Calculations on SnGeN2 (space group R3m) with LDA (remark: doubtful: it relaxed to a cell whose proportions differ from the given one's by over 8%) yield a volume of the unit cell (hexagonal axes) of 187.8 Å³ and a number of atoms in the cell of 12.
Calculations on Sn3Ge11 (space group R3m) with PET-OMAD-S (machine-learned potential) yield a cell volume V (hexagonal axes) of 1060 Å³ and a number of atoms in the cell of 42.
Calculations on SrIrO3 (space group P6_3mc) with r2SCAN yield a volume of the conventional unit cell of 140.2 Å³ and a number of formula units Z of 2.
Calculations on CoCu (space group P-6m2) with SevenNet-l3i5 (machine-learned potential) yield a unit cell volume (2 atoms) of 22.86 Å³.
With PBEsol, we obtain for CsRbK4Br6 (space group C2/m) a unit-cell volume (24 atoms) of 901.7 Å³.
Calculations on Ga2B2NAs3 (space group Cm) with PET-OMAD-S (machine-learned potential) yield a unit-cell volume of 240.4 Å³ and a number of formula units Z of 2.
Calculations on K6ZnS4 (space group P6_3mc) with PET-OMat-S (machine-learned potential) yield a unit cell volume (Z = 2) of 652.9 Å³.
Calculations on Ga4SiAs4 (space group P31m) with r2SCAN yield a volume of the conventional unit cell (Z = 2) of 404.5 Å³ and a volume per atom of 22.47 Å³.
Calculations on Cd2MnPuO6 (space group R-3) with r2SCAN+U yield a cell volume (hexagonal axes, Z = 3) of 378.6 Å³.
With r2SCAN, we obtain for Pt4Ag4Ga (space group P-3m1) a unit cell volume (18 atoms) of 300.8 Å³.
With HSE06, we obtain for Rb3RhClF5 (space group Cm) a unit cell volume of 504.3 Å³ and a number of formula units Z of 2.
Calculations on MgTiPdIn (space group F-43m) with HSE06 yield a unit-cell volume (Z = 4) of 283.1 Å³.
With r2SCAN, we obtain for HfAu3 (space group Pmmn) a volume of the unit cell of 143.2 Å³ and a number of formula units Z of 2.
With PBEsol, we obtain for Ga2Al2Sb3As (space group P3m1) a unit-cell volume of 218.0 Å³ and a number of formula units Z of 1.
Calculations on hcp La (space group P63/mmc) with r2SCAN yield a unit cell volume of 75.82 Å³, a number of atoms in the cell of 2 and a volume per atom of 37.91 Å³.
Calculations on DyCuGe (space group P6_3mc) with rVV10 yield a unit-cell volume (6 atoms) of 115.9 Å³ and a volume per atom of 19.32 Å³.
With r2SCAN, we obtain for SrCu2Si (space group Pmmn) a unit-cell volume (8 atoms) of 155.6 Å³.
Calculations on Pt2Ge2TeS (space group P2_1) with HSE06 yield a unit cell volume of 225.6 Å³, a number of formula units Z of 2 and a volume per atom of 18.80 Å³.
With r2SCAN, we obtain for ordered Mg0.5Cd0.25Hg0.25Se (space group I-4) a volume of the conventional unit cell of 442.4 Å³, a number of atoms in the cell of 16 and a volume per atom of 27.65 Å³.
With rev-vdW-DF2, we obtain for K2CuIrCl6 (space group R-3) a cell volume (hexagonal axes, Z = 3) of 673.5 Å³.
Calculations on HfSn3O8 (space group I-42m) with r2SCAN yield a cell volume (24 atoms) of 272.7 Å³.
Calculations on Rh2Hg5As4 (space group P4/mnc) with r2SCAN+rVV10 yield a unit cell volume (Z = 2) of 459.4 Å³.
With rev-vdW-DF2, we obtain for tin carbide (SnC) (space group P4_2/mnm) a unit cell volume (Z = 4) of 137.4 Å³.
With r2SCAN, we obtain for ordered In0.6Ga0.4As0.8Sb0.2 (space group Cm) a unit cell volume of 545.8 Å³ and a number of atoms in the cell of 20.
With PBEsol, we obtain for Pb4SnSe5 (space group I4/mmm) a conventional cell volume (20 atoms) of 559.9 Å³.
Calculations on 15R-silicon carbide with GFN1-xTB (tight binding) yield a cell volume (hexagonal axes) of 338.7 Å³, a number of formula units Z of 15 and a volume per atom of 11.29 Å³.
With r2SCAN, we obtain for double perovskite Ba2ScNbO6 (space group Fm-3m) a unit-cell volume (Z = 4) of 560.4 Å³ and a volume per atom of 14.01 Å³.
With PBEsol, we obtain for NaGaW2O8 (space group P-3m1) a volume of the unit cell (12 atoms) of 175.8 Å³.
With r2SCAN+rVV10, we obtain for TlRuBrCl6 (space group P1) a volume of the unit cell (Z = 1) of 262.1 Å³ and a volume per atom of 29.12 Å³.
Calculations on KRhF6 (space group R-3) with PET-OMat-S (machine-learned potential) (remark: doubtful) yield a conventional cell volume (hexagonal axes, Z = 3) of 382.1 Å³.
With r2SCAN+rVV10, we obtain for C10H22N2O4Zn (space group C2/c) a unit cell volume of 1262 Å³ and a number of atoms in the cell of 156.
Calculations on helium (He) (space group P6_3/mmc) with r2SCAN+D3(BJ) (remark: doubtful: two programs disagree under rVV10) yield a unit cell volume (2 atoms) of 91.89 Å³.